DFT results

Formula & Space group & Functional & Permittivity at 633 nm (ε1) & Permittivity at 633 nm (ε2) \\
\hline
V$_6$AlSn & #200 & r2SCAN meta-GGA & 7.2 & 27 \\
YScNi$_2$ & #38 & r2SCAN meta-GGA & -4.2 & 20 \\
Ca$_3$Rh$_4$Ga$_4$ & #217 & r2SCAN meta-GGA & -6.8 & 18 \\
Ti$_2$Nb$_2$GaC$_3$ & #194 & r2SCAN meta-GGA & 0.49 & 30 \\